compound	symmetry	method	remark	result	lab value
TlNdSe2	R-3m, rhombohedral	HSE06	4f levels left out	calculated minimum direct energy gap 2.44 eV; calculated E_gap with SO coupling 1.61 eV; calculated lowest direct bandgap including spin-orbit interaction 2.28 eV	-
K3FeIn2O6	C2/m	r²SCAN+U	-	calculated minimum direct energy gap 2.67 eV	-
KTlFeCl5	C2/c	HSE06	-	calculated minimum direct energy gap 2.75 eV; calculated E_gap with SO coupling 2.72 eV	-
RbLaTe4	P4/nbm, tetragonal	HSE06	-	calculated minimum direct energy gap 1.81 eV; calculated E_gap with SO coupling 0.94 eV; calculated lowest direct bandgap including spin-orbit interaction 1.72 eV	-
C19H15BiO4S	P-1, triclinic	r²SCAN+rVV10	-	calculated minimum direct energy gap 2.57 eV; calculated E_gap with SO coupling 2.54 eV	-
Ra3Rh2H12	P-3m1, trigonal	r2SCAN	-	calculated minimum direct energy gap 3.35 eV; calculated E_gap with SO coupling 3.20 eV	-
BaGd3YSi3O13	P63	HSE06	-	calculated minimum direct energy gap 6.39 eV	-
β-Ca3Al2N4	-	HSE06	-	calculated minimum direct energy gap 3.75 eV; calculated E_gap with SO coupling 3.75 eV	-
CsCoS2	C2/m, monoclinic	HSE06	-	calculated minimum direct energy gap 2.06 eV	-
Ba3AsP2	P-62m, hexagonal	r²SCAN+rVV10	-	calculated minimum direct energy gap 0.81 eV	-
Gd4Au2O9	Pbcn, orthorhombic	HSE06	-	calculated minimum direct energy gap 3.76 eV; calculated E_gap with SO coupling 3.70 eV	-
KCuTiTeSeS	P2_1/m, monoclinic	r2SCAN	-	calculated minimum direct energy gap 0.18 eV; calculated E_gap with SO coupling 0.15 eV	-
Rb2RhF6	P-3m1, trigonal	HSE06	-	calculated minimum direct energy gap 2.39 eV	-
YMgScS4	Imma	HSE06	-	calculated minimum direct energy gap 2.68 eV; calculated E_gap with SO coupling 2.66 eV	-
CrMoO4F	P4/nmm, tetragonal	HSE06	-	calculated minimum direct energy gap 3.96 eV	-
6H-B Ba3NiSb2O9	-	HSE06	-	calculated minimum direct energy gap 2.38 eV; calculated E_gap with SO coupling 2.38 eV	-
arsenopyrite-type RuSbTe	-	r2SCAN	-	calculated minimum direct energy gap 0.86 eV; calculated E_gap with SO coupling 0.69 eV	band gap = 0.5 eV (thermal gap, from data above 500 K, resistivity vs temperature)
Y4InN5	I4/m, tetragonal	HSE06	-	calculated minimum direct energy gap 2.36 eV	-
CdAl4S7	Pmn2_1, orthorhombic	HSE06	-	calculated minimum direct energy gap 3.92 eV; calculated E_gap with SO coupling 3.81 eV	-
ordered Mg0.8Hg0.2S	R3m, rhombohedral	r²SCANh	-	calculated minimum direct energy gap 2.30 eV; calculated E_gap with SO coupling 2.28 eV; ρ 3.27 g cm⁻³; energy above the convex hull of competing phases 37 meV/atom	-
TiTaO4	I4_1md, tetragonal	GW (G0W0 from HSE06)	-	calculated minimum direct energy gap 2.42 eV; calculated E_gap with SO coupling 2.35 eV; QP weight at the VBM 0.74; quasiparticle renormalization factor Z at the CBM 0.80	-
TlIn5S7	P21/m	HSE06	-	calculated minimum direct energy gap 1.34 eV; calculated E_gap with SO coupling 1.32 eV; calculated lowest direct bandgap including spin-orbit interaction 1.32 eV	-
In2O(PO4)	P-1	HSE06	-	calculated minimum direct energy gap 3.71 eV; calculated E_gap with SO coupling 3.44 eV	-
LaNb7O12	P2_1/c, monoclinic	HSE06	-	calculated minimum direct energy gap 1.21 eV; calculated E_gap with SO coupling 1.21 eV	-